NiMn (P4/mmm, #123)
functional: LDA
magnetic moment: 0.00 μB/formula unit

SnI2 (Pmmn)
functional: optB86b-vdW
total magnetic moment per formula unit: 0.00 μB